crystal  space group  case  method  remark  lowest carrier injection barrier from rutile-phase TiO2 in one-shot GW [eV]
perovskite NaSbO3  Pnma, #62  (100) facet  band alignment in G0W0 (on r2SCAN's bands)  about 1.3 eV less on a face of like energy  0.08